First-principles data

SnGe4Te5 in R3m, temperature: 600, bands: hse06 by Boltzmann transport with scattering in proportion to the density of states (r²SCAN's bands fitted to HSE06's, with spin-orbit coupling) => undoped Seebeck coefficient at 600 K (scattering rate proportional to the DOS) -168 uV/K